First-principles data

r2SCAN meta-GGA run on Cu2GaBSe4 in I-4 finished: average volume per atom = 19 Å³ per atom